Simulation summary

amorphous Si35Te65 by r²SCAN+rVV10 (remark: a learned potential made the glass) -> harmonic specific heat at 500 K 0.260 J/g·K, harmonic specific heat at 600 K 0.263 J/g·K
ordered Sn<sub>0.5</sub>Ge<sub>0.5</sub>O<sub>2</sub> in Cmmm, O self-interstitial (O<sub>i</sub>), in the growth that favours it most by r²SCAN with HSE06 band edges (remark: further charges may be stable) -> formation energy with the Fermi level at midgap 3.38 eV